When wurtzite AlSb in P6$_3$mc is calculated with WC, the unit cell volume is 116.4 Å³ and the number of atoms in the cell is 4.
When Y4Sb3O in P4/nmm is calculated with r²SCAN, the volume of the unit cell (16 atoms) is 414.9 Å³.
We ran GGA-PBEsol on tetragonal HfTiCu in I4mm and found that its volume of the conventional unit cell is 98.66 Å³ and its number of atoms in the cell is 6.
When beta-Hg is calculated with GGA-PBEsol, the unit cell volume (2 atoms) is 48.14 Å³.
When hexagonal MgHf$_2$B$_6$ in P6/mmm is calculated with PET-OMat-S (machine-learned potential), the cell volume V is 88.87 Å³ and the number of atoms in the cell is 9.
We ran SevenNet-0+D3(BJ) (machine-learned potential) on monoclinic Sr$_2$TiSnO$_6$ in C2/m and found that its conventional cell volume (Z = 2) is 254.7 Å³.
We ran r²SCAN on orthorhombic Cd$_7$Ga$_3$Sb$_3$S$_7$ in Pmm2 and found that its unit cell volume (20 atoms) is 527.6 Å³.
When cubic La$_3$YSe$_4$ in Pm$\bar{3}$m is calculated with GGA-PBEsol, the cell volume (8 atoms) is 210.4 Å³ and the volume per atom is 26.30 Å³.